DFT results

NaCuSc2Se4 (Cmcm); r²SCAN; average volume per atom: 21.7 A^3/atom
orthorhombic Mo2C; r²SCAN; ħω_ph at 50% of cumulative ρ(77 K): 18 meV
K4TcO4 (No. 12); HSE; calculated energy gap: 1.78 eV
Zr2C (No. 166), (11-20) slab, 5.0 Å film; GGA-PBEsol; vacuum work function: 3.20 eV
C12H9NO3 (No. 2); r²SCAN+rVV10; CBM effective mass: 21.00 mₑ
Ti4ZnC2Bi (No. 187); r²SCAN; plasma frequency ωp: 3.80 eV; root-mean-square Fermi velocity: 3.89 ×10⁵ m/s; figure of merit ρ0λ: 14.6 ×10⁻¹⁶ Ω m²; smallest principal plasma frequency: 1.91 eV; ħω_p (max): 4.45 eV; best-axis ρλ: 11.1 ×10⁻¹⁶ Ω m²
Ag2Ir3O8 (No. 12); r²SCAN; shear modulus: 24.9 GPa; modulus of elasticity: 67.9 GPa; Poisson ratio (ν): 0.37; mass density: 8.98 g cm⁻³; bulk modulus (K): 49.5 GPa; universal anisotropy: 14
Nb3B2 (No. 127); r²SCAN; electron–phonon mass-enhancement parameter λ: 0.21; Σλ_ν/λ for the three lowest phonon branches (ν = 1–3): 11 %; Tc: 0.00 K; anisotropic Tc: 0.00 K; phonon-enhanced Sommerfeld coefficient: 3.9 mJ/(K² mol of formula units); density of states at the Fermi level for both spins: 0.27 per eV per atom
C18H20Li2O12 (P-1); r²SCAN+rVV10; average volume per atom: 8.8 A^3/atom
amorphous Ni60Nb31Mo9; r²SCAN (remark: a learned potential made the glass; this method failed its lab check); κ_tot(300 K): 5.99 W/m·K; κe at 300 K: 5.15 W/m·K; vibrational thermal conductivity κ_vib (300 K): 0.84 W/m·K
NiFeSe4 (No. 14), at 300 K; r²SCAN; lattice thermal conductivity (κl) along [100]: 10 W/m·K; κL along b: 11 W/m·K; κL,c: 11 W/m·K
ZnAu2GeTe4 (I-42m); r²SCAN+rVV10; plasma frequency ωp: 1.20 eV; root-mean-square Fermi velocity: 3.85 ×10⁵ m/s; figure of merit ρ0λ: 136 ×10⁻¹⁶ Ω m²; smallest principal plasma frequency: 1.09 eV; ħω_p (max): 1.25 eV; best-axis ρλ: 131 ×10⁻¹⁶ Ω m²
SrLaAu2 (No. 123); r²SCAN; mean Bader effective charge QB of Sr: 1.35 e; mean Bader effective charge QB of La: 1.51 e; mean Bader effective charge QB of Au: -1.43 e
W2Re6B (No. 164), (01-13) slab; r²SCAN; vacuum work function: 5.02 eV
Sb2O5 (No. 15); diffusion Monte Carlo on cohesion (with LDA's fixed nodes); E_coh (DMC): 4.24 eV atom⁻¹ [observed: cohesive energy = 4.2 eV per atom]
CaTiO3(100) (Pnma) covered by SiO2(10-10) (P3_221); r²SCAN+rVV10; d_min (film–substrate): 1.60 angstrom
Pmc21 ScAlN2(110) [wurtzite (10-10)] on F-43m ZnSe(110); r²SCAN+rVV10; W_sep: 0.995 J m-2; d_min (film–substrate): 1.95 angstrom; interface dipole potential step ΔV: -1.34 eV
ScZnAl2 (Cmcm); r²SCAN; interband ε2 averaged over 800–2500 nm: 34
cinnabar HgTe, mercury-site vanadium, 1 in 12; HISS; calculated largest gap near EF: 1.295 eV; calculated E_LUMO − E_HOMO: 1.295 eV; net spin magnetic moment per cell: 3 μB; maximum atom-resolved spin moment: 2.789 μB [observed: undoped HgTe (zincblende, F-43m): band gap = 0.0 eV (298 K, zero-gap, direct)]
Sr2CaSnSe2S2 (No. 8); r²SCAN+rVV10; calculated minimum direct band gap: 0.59 eV
SnMoSe4 (No. 8); PBEsol+DMFT; max. long-lived d moment (PM state): 0.169 μB; max. instantaneous d moment: 1.803 μB; effective mass enhancement: 1.089
Sr2BiInO6 (No. 14), at 600 K; r²SCAN; lattice thermal conductivity κL of an individual 100 nm crystallite along the a axis: 1.7 W/m·K; single-grain lattice thermal conductivity κl (b axis, 100 nm grain): 1.6 W/m·K; κL ∥ c (within one 100 nm grain): 1.7 W/m·K
La2YGa (No. 63); r²SCAN; La 5d PDOS per atom integrated over occupied states: 2.3; occupied La 5d band center relative to the Fermi level: -1.07 eV; La 4f PDOS per atom integrated over occupied states: 0.1; occupied La 4f band center relative to the Fermi level: -0.63 eV; Y 4d PDOS per atom integrated over occupied states: 1.8; occupied Y 4d band center relative to the Fermi level: -0.88 eV
La2MgZn2 (Cmmm); r²SCAN; shear modulus: 15.8 GPa; modulus of elasticity: 41.6 GPa; Poisson ratio (ν): 0.32; mass density: 5.43 g cm⁻³; bulk modulus (K): 35.0 GPa; universal anisotropy: 2.7